First-principles data

BaPtBi2 (space group Cmcm, no. 63) by r²SCAN+rVV10 => Ba-5d N(E_F) per eV per Ba atom 0.25, Pt-5d N(E_F) per eV per Pt atom 0.23, Bi-6s N(E_F) per eV per Bi atom 0.032, Bi-6p N(E_F) per eV per Bi atom 0.36
Y12Ni6P (space group Im-3, no. 204) by DFT (r2SCAN) => Y-4d N(E_F) per eV per Y atom 1.03, Ni-3d N(E_F) per eV per Ni atom 0.45, P-3p N(E_F) per eV per P atom 0.22
Ca3Mg2Ni2As4 (space group P-3m1, no. 164) by DFT (r2SCAN) => Ca-3d N(E_F) per eV per Ca atom 0.13, Ni-3d N(E_F) per eV per Ni atom 1.17, As-4s N(E_F) per eV per As atom 0.008, As-4p N(E_F) per eV per As atom 0.27
PuNi2GeH (space group Cmcm, no. 63) by DFT (r2SCAN) => Pu-6d N(E_F) per eV per Pu atom 0.34, Pu-5f N(E_F) per eV per Pu atom 1.27, Ni-3d N(E_F) per eV per Ni atom 0.37, Ge-4s N(E_F) per eV per Ge atom 0.016, Ge-4p N(E_F) per eV per Ge atom 0.30, H-1s N(E_F) per eV per H atom 0.023
Sc4MgC2Te (space group P-6m2, no. 187) by DFT (r2SCAN) => Sc-3d N(E_F) per eV per Sc atom 0.45, C-2p N(E_F) per eV per C atom 0.028, Te-5s N(E_F) per eV per Te atom 0.003, Te-5p N(E_F) per eV per Te atom 0.27
Sc2SbSe (space group P-6m2, no. 187) by DFT (r2SCAN) => Sc-3d N(E_F) per eV per Sc atom 0.79, Sb-5s N(E_F) per eV per Sb atom 0.001, Sb-5p N(E_F) per eV per Sb atom 0.082, Se-4p N(E_F) per eV per Se atom 0.040
FeRu (space group P4/mmm, no. 123) by DFT (r2SCAN) => Fe-3d N(E_F) per eV per Fe atom 0.36, Ru-4d N(E_F) per eV per Ru atom 0.93
YNiP (space group P-6m2) by DFT (r2SCAN) => Y-4d N(E_F) per eV per Y atom 0.77, Ni-3d N(E_F) per eV per Ni atom 0.38, P-3p N(E_F) per eV per P atom 0.18